Task: estimate the PBEsol result for Y₃PdNiCuAl₃ (P6̄, #174).
Answer: unit cell volume (9 atoms) 166.9 Å³

Q: What does r2SCAN give for NiCr₂TiSe₆ (R3, #146)?
A: The unit cell volume (hexagonal axes) is 594.6 Å³ and the number of formula units Z is 3.

Q: What does r2SCAN give for Ca2MgCrN4 (Pmn21)?
A: The unit cell volume (16 atoms) is 229.9 Å³.

Task: estimate the optB88-vdW result for cubic Sb₂O₃.
Answer: unit cell volume (Z = 16) 1411 Å³

Task: estimate the r2SCAN result for ordered Si₀.₃₇₅Ge₀.₆₂₅ (R3m, #160).
Answer: unit cell volume (hexagonal axes) 521.1 Å³ and number of atoms in the cell 24

Task: estimate the r2SCAN result for ScPt5Si (P4/mmm).
Answer: unit cell volume (Z = 1) 109.5 Å³

Task: estimate the PET-OMAD-S (machine-learned potential) result for Sn₂NbVO₈F₂ (Cm, #8).
Answer: unit cell volume 448.8 Å³ and number of atoms in the cell 28

Task: estimate the r2SCAN result for Co₅PtCu₆ (P6̄2m, #189).
Answer: unit cell volume (12 atoms) 141.0 Å³

Task: estimate the PBE result for Ba₃PbS₄ (Pm3̄m, #221).
Answer: unit cell volume (Z = 1) 253.5 Å³ and volume per atom 31.69 Å³

Task: estimate the PBEsol result for Ag₂Sb₈O₂₁ (C2/m, #12).
Answer: unit cell volume (Z = 2) 723.6 Å³

Task: estimate the r2SCAN+rVV10 result for SrCo3O4 (Cmmm) (remark: doubtful).
Answer: unit cell volume (16 atoms) 209.3 Å³

Task: estimate the PBEsol result for Cu₂ZnGeSe₄ (Fmm2, #42).
Answer: unit cell volume (32 atoms) 687.0 Å³ and volume per atom 21.47 Å³

Q: What does r2SCAN give for MoBe2C2 (P63/mmc)?
A: The unit cell volume (10 atoms) is 80.70 Å³.

Task: estimate the r2SCAN+rVV10 result for V2SiSe5 (Cm).
Answer: unit cell volume (96 atoms) 2098 Å³

Q: What does r2SCAN give for TiMoMn₄ (F4̄3m, #216)?
A: The unit cell volume is 335.0 Å³ and the number of formula units Z is 4.

Q: What does r2SCAN give for AlZr2SiTe2 (P-4m2)?
A: The unit cell volume is 130.1 Å³ and the number of atoms in the cell is 6.